Simulation summary

Ir₅RhW₂ (space group Amm2) | DFT (r2SCAN) | Im ε_inter at ħω = 3 eV 38 | Im ε_inter at ħω = 5 eV 13